Computed values

At the r2SCAN+rVV10 level, non-crystalline Ge₂₂Sb₃₉Te₃₉ (at.%) (remark: a learned potential made the glass) shows a harmonic lattice specific heat C_V at 500 K of 0.218 J/g·K and a harmonic lattice specific heat C_V at 600 K of 0.219 J/g·K. According to r2SCAN+rVV10, amorphous Si59Mg27B14 oxynitride with 54% N (remark: a learned potential made the glass) has a harmonic lattice specific heat C_V at 500 K of 1.02 J/g·K and a harmonic lattice specific heat C_V at 600 K of 1.09 J/g·K. According to r2SCAN+rVV10, amorphous Si78La22 oxide (remark: a learned potential made the glass) has a harmonic lattice specific heat C_V at 100 K of 0.222 J/g·K, a harmonic lattice specific heat C_V at 150 K of 0.331 J/g·K, a harmonic lattice specific heat C_V at 200 K of 0.419 J/g·K, a harmonic lattice specific heat C_V at 250 K of 0.492 J/g·K, a harmonic lattice specific heat C_V at room temperature of 0.552 J/g·K and a harmonic lattice specific heat C_V at 400 K of 0.642 J/g·K. At the r2SCAN+rVV10 level, non-crystalline Si₀.₅₃Al₀.₄₇O₀.₇₁N₀.₇₁ (remark: a learned potential made the glass) shows a harmonic lattice specific heat C_V at 500 K of 0.982 J/g·K and a harmonic lattice specific heat C_V at 600 K of 1.05 J/g·K. According to r2SCAN+rVV10, non-crystalline Al₂O₃–SnO₂–In₂O₃ (28.6 mol% Al₂O₃, 57.1 mol% SnO₂, 14.3 mol% In₂O₃) (remark: a learned potential made the glass) has a harmonic lattice specific heat C_V at 500 K of 0.542 J/g·K and a harmonic lattice specific heat C_V at 600 K of 0.564 J/g·K. According to r2SCAN+rVV10, non-crystalline Ge₂₇As₂₇Se₂₀S₂₆ (at.%) (remark: a learned potential made the glass) has a harmonic lattice specific heat C_V at 100 K of 0.237 J/g·K, a harmonic lattice specific heat C_V at 150 K of 0.297 J/g·K, a harmonic lattice specific heat C_V at 200 K of 0.330 J/g·K, a harmonic lattice specific heat C_V at 250 K of 0.349 J/g·K, a harmonic lattice specific heat C_V at room temperature of 0.360 J/g·K and a harmonic lattice specific heat C_V at 400 K of 0.373 J/g·K. According to r2SCAN+rVV10, non-crystalline Si₀.₇₅Ba₀.₂₅O₀.₆₈N₀.₇₁ (remark: a learned potential made the glass) has a harmonic lattice specific heat C_V at 500 K of 0.634 J/g·K and a harmonic lattice specific heat C_V at 600 K of 0.671 J/g·K. At the DFT-r2SCAN level, a-Ca₇₀Zr₃₀ (remark: a learned potential made the glass; the alloy has partly unmixed) shows a harmonic lattice specific heat C_V at 100 K of 0.351 J/g·K, a harmonic lattice specific heat C_V at 150 K of 0.400 J/g·K, a harmonic lattice specific heat C_V at 200 K of 0.421 J/g·K, a harmonic lattice specific heat C_V at 250 K of 0.431 J/g·K, a harmonic lattice specific heat C_V at room temperature of 0.436 J/g·K and a harmonic lattice specific heat C_V at 400 K of 0.442 J/g·K. At the r2SCAN+rVV10 level, amorphous Ta36Al35Hf29 oxide (remark: a learned potential made the glass) shows a harmonic lattice specific heat C_V at 500 K of 0.410 J/g·K and a harmonic lattice specific heat C_V at 600 K of 0.427 J/g·K. According to r2SCAN+rVV10, non-crystalline SiO₂–B₂O₃ (83 mol% SiO₂, 17 mol% B₂O₃) (remark: a learned potential made the glass; the cells have voids) has a harmonic lattice specific heat C_V at 100 K of 0.278 J/g·K, a harmonic lattice specific heat C_V at 150 K of 0.428 J/g·K, a harmonic lattice specific heat C_V at 200 K of 0.557 J/g·K, a harmonic lattice specific heat C_V at 250 K of 0.668 J/g·K, a harmonic lattice specific heat C_V at room temperature of 0.764 J/g·K and a harmonic lattice specific heat C_V at 400 K of 0.915 J/g·K. At the DFT-r2SCAN level, a-Ni₆₅Zn₃₅ (at.%) (remark: a learned potential made the glass; some cells are partly ordered) shows a harmonic lattice specific heat C_V at 500 K of 0.398 J/g·K and a harmonic lattice specific heat C_V at 600 K of 0.401 J/g·K. According to r2SCAN+rVV10, amorphous Ga39Sn34Zn27 oxide (remark: a learned potential made the glass) has a harmonic lattice specific heat C_V at 500 K of 0.515 J/g·K and a harmonic lattice specific heat C_V at 600 K of 0.532 J/g·K.